Computed values

Q: What does DFT-r2SCAN give for Cu4Pt7Rh [P-3m1, trigonal]?
A: The formation energy relative to the convex hull is 31 meV atom⁻¹, the cohesive energy (E_coh) is 5.18 eV atom⁻¹, the electronic DOS g(EF) is 0.91 per eV per atom, the bare electronic specific heat coefficient γ is 25.7 mJ/(mol K²), the theoretical density is 16.94 g/cm³ and the heat of formation with spin-orbit effects included is -0.112 eV atom⁻¹.

Q: What does DFT-r2SCAN give for Cu2Au4AlSn [R-3m]?
A: The formation energy relative to the convex hull is 71 meV atom⁻¹, the cohesive energy (E_coh) is 3.65 eV atom⁻¹, the electronic DOS g(EF) is 0.25 per eV per atom, the bare electronic specific heat coefficient γ is 4.72 mJ/(mol K²), the theoretical density is 13.39 g/cm³ and the heat of formation with spin-orbit effects included is -0.113 eV atom⁻¹.

Task: estimate the DFT-r2SCAN result for LaIrAuSn2 [P21/m].
Answer: formation energy relative to the convex hull 0.0 meV atom⁻¹, cohesive energy (E_coh) 4.92 eV atom⁻¹, electronic DOS g(EF) 0.49 per eV per atom, bare electronic specific heat coefficient γ 5.80 mJ/(mol K²), theoretical density 10.98 g/cm³ and heat of formation with spin-orbit effects included -0.715 eV atom⁻¹

Task: estimate the DFT-r2SCAN result for Sr3In8 [Immm].
Answer: formation energy relative to the convex hull 36 meV atom⁻¹, cohesive energy (E_coh) 2.72 eV atom⁻¹, electronic DOS g(EF) 0.37 per eV per atom, bare electronic specific heat coefficient γ 9.6 mJ/(mol K²) and theoretical density 5.80 g/cm³